delafossite CuRhO2, Rh-site vacancy, at the chemical potential limit most favorable to the defect / r2SCAN with HSE06 band edges / defect formation energy of the -3 charge state for EF at the valence band edge: 6.38 eV
Cd2ZnSe3 [Imm2], Cd on Zn's site, in the growth that favours it most / r2SCAN+rVV10 with HSE06 band edges / defect formation energy of the 0 charge state for EF at the valence band edge: 0.02 eV
gamma-Ge3N4, Si replacing N, in equilibrium with the host's decomposition products / r2SCAN with HSE06 band edges / defect formation energy of the +2 charge state for EF at the valence band edge: 4.65 eV / defect formation energy of the +1 charge state for EF at the valence band edge: 6.35 eV / defect formation energy of the -1 charge state for EF at the valence band edge: 12.44 eV
Mg5SeS4 [No. 139], S-site vacancy, Wyckoff site 4e at 0, 0, 0.1, growth conditions giving the lowest defect formation energy / r2SCAN with HSE06 band edges (remark: further charges may be stable) / defect formation energy of the +2 charge state for EF at the valence band edge: -3.44 eV / defect formation energy of the +1 charge state for EF at the valence band edge: -1.21 eV / defect formation energy of the 0 charge state for EF at the valence band edge: 1.42 eV
monoclinic Dy2O3, Hf replacing Dy, Wyckoff 4i, x = 0.47, y = 0, z = 0.19, growth conditions giving the defect its lowest formation energy / r2SCAN with HSE06 band edges / defect formation energy of the +1 charge state for EF at the valence band edge: -4.40 eV
rock-salt SrO [No. 225], C replacing O, at the chemical potential limit most favorable to the defect / r2SCAN with HSE06 band edges (remark: further charges may be stable) / defect formation energy of the +4 charge state for EF at the valence band edge: -4.57 eV / defect formation energy of the +3 charge state for EF at the valence band edge: -2.25 eV / defect formation energy of the +1 charge state for EF at the valence band edge: 1.39 eV / defect formation energy of the 0 charge state for EF at the valence band edge: 3.16 eV / defect formation energy of the -1 charge state for EF at the valence band edge: 6.53 eV
CuSi2P3 [No. 9], Cu-site vacancy, at the chemical potential limit most favorable to the defect / r2SCAN with HSE06 band edges / defect formation energy of the 0 charge state for EF at the valence band edge: 1.08 eV / defect formation energy of the -1 charge state for EF at the valence band edge: 1.13 eV
Ga4TiO8 [C2/m], Ga on Ti's site, in the growth that favours it most / r2SCAN with HSE06 band edges / defect formation energy of the +1 charge state for EF at the valence band edge: 1.39 eV / defect formation energy of the 0 charge state for EF at the valence band edge: 1.64 eV / defect formation energy of the -1 charge state for EF at the valence band edge: 2.86 eV
SbSiTe3 [R-3], Br on Te's site, in the growth that favours it most / r2SCAN+rVV10 with HSE06 band edges / defect formation energy of the +1 charge state for EF at the valence band edge: 0.38 eV / defect formation energy of the -1 charge state for EF at the valence band edge: 1.91 eV
Hf2TiS6 [No. 12], Nb replacing Ti, at the chemical potential limit most favorable to the defect / r2SCAN+rVV10 with HSE06 band edges / defect formation energy of the +1 charge state for EF at the valence band edge: -0.45 eV / defect formation energy of the 0 charge state for EF at the valence band edge: 0.47 eV / defect formation energy of the -1 charge state for EF at the valence band edge: 1.79 eV
SbAs3Se6 [P21/m], Te on Sb's site, in the growth that favours it most / r2SCAN+rVV10 with HSE06 band edges / defect formation energy of the +1 charge state for EF at the valence band edge: -0.10 eV / defect formation energy of the 0 charge state for EF at the valence band edge: 0.57 eV / defect formation energy of the -1 charge state for EF at the valence band edge: 0.74 eV
ThOSe [No. 129], Th-site vacancy, at the chemical potential limit most favorable to the defect / r2SCAN with HSE06 band edges (remark: further charges may be stable) / defect formation energy of the +2 charge state for EF at the valence band edge: 3.46 eV / defect formation energy of the 0 charge state for EF at the valence band edge: 3.38 eV / defect formation energy of the -2 charge state for EF at the valence band edge: 4.53 eV / defect formation energy of the -4 charge state for EF at the valence band edge: 5.52 eV
Ca4SiN4 [P21/c], Si on N's site, site 4e at 0.4 0.53 0.6, in the growth that favours it most / r2SCAN with HSE06 band edges (remark: further charges may be stable) / defect formation energy of the +3 charge state for EF at the valence band edge: 1.12 eV / defect formation energy of the +2 charge state for EF at the valence band edge: 1.16 eV / defect formation energy of the +1 charge state for EF at the valence band edge: 1.86 eV / defect formation energy of the 0 charge state for EF at the valence band edge: 3.25 eV / defect formation energy of the -1 charge state for EF at the valence band edge: 5.08 eV
SrMgSi [No. 62], La replacing Sr, at the chemical potential limit most favorable to the defect / r2SCAN with HSE06 band edges / defect formation energy of the +1 charge state for EF at the valence band edge: -0.06 eV / defect formation energy of the 0 charge state for EF at the valence band edge: 0.29 eV
PbB4O7 [No. 31], O self-interstitial, at the chemical potential limit most favorable to the defect / r2SCAN with HSE06 band edges / defect formation energy of the +2 charge state for EF at the valence band edge: 2.91 eV / defect formation energy of the +1 charge state for EF at the valence band edge: 3.34 eV / defect formation energy of the 0 charge state for EF at the valence band edge: 4.20 eV / defect formation energy of the -2 charge state for EF at the valence band edge: 10.34 eV
Hf2ZrPt4Sb4 [No. 121], N replacing Sb, Wyckoff site 4e at 0, 0, 0.27, growth conditions giving the lowest defect formation energy / r2SCAN with HSE06 band edges (remark: further charges may be stable) / defect formation energy of the +2 charge state for EF at the valence band edge: 6.90 eV / defect formation energy of the -1 charge state for EF at the valence band edge: 6.53 eV / defect formation energy of the -2 charge state for EF at the valence band edge: 6.98 eV / defect formation energy of the -4 charge state for EF at the valence band edge: 10.13 eV